monoclinic Pd5Si3 (C2/c)
functional: r2SCAN
perceptual lightness L*: 78
CIE 1976 a* coordinate: 1
CIELAB b* (+ yellow, − blue): 6
chroma in the CIE L*a*b* colour space: 6

Ca3Zn2Ga9 (Immm)
functional: r2SCAN
perceptual lightness L*: 84
CIE 1976 a* coordinate: -2
CIELAB b* (+ yellow, − blue): 0.00
chroma in the CIE L*a*b* colour space: 2

tetragonal CaAu3Ge (P4/nmm)
functional: r2SCAN
perceptual lightness L*: 83
CIE 1976 a* coordinate: 1
CIELAB b* (+ yellow, − blue): 9
chroma in the CIE L*a*b* colour space: 9

orthorhombic Zr2TaC3 (Pnma)
functional: r2SCAN
perceptual lightness L*: 65
CIE 1976 a* coordinate: -4
CIELAB b* (+ yellow, − blue): -5
chroma in the CIE L*a*b* colour space: 7